Simulation summary

Q: What does phonons alone in r2SCAN, at 300 K give for NbTc2Ge [Cmcm]?
A: The electron mean free path λ at 300 K (r2SCAN) is 4.5 nm.